{"formula": "rutile SnO2", "sg": "P4_2/mnm, #136", "case": "P = 8 GPa", "xc": "PET-MAD-S 1.6 (machine-learned potential)", "mean lattice thermal conductivity at 300 K [W/(m K)]": 43.25, "lattice thermal conductivity across the c axis at 300 K [W/(m K)]": 36.61, "lattice thermal conductivity along the c axis at 300 K [W/(m K)]": 56.54, "mean lattice thermal conductivity at 300 K with a single isotope of each element [W/(m K)]": 45.87, "lab value": "SnO2 (P42/mnm) at ambient pressure: thermal conductivity = 0.302 W/(cm K) (ceramic, 310.5 K, 98 wt% SnO2, bulk density 6.56 g/cm3); SnO2 (rutile, P42/mnm) at ambient pressure: thermal conductivity = 55 W/(m K) (in the basal plane); SnO2 (tetragonal, P42/mnm) at ambient pressure: thermal conductivity = 51.4 W/(m K) (single crystal, along c, 298 K, laser flash)"}